DFT results

* CuFeI4 [I-4]: r²SCAN+U density 4.63 g/cm³, energy above competing phases 24 meV/atom
* O6RbTe2Tl [#160]: r²SCAN+rVV10 density 7.51 g/cm³, energy above competing phases 140 meV/atom, cohesive energy 3.67 eV/atom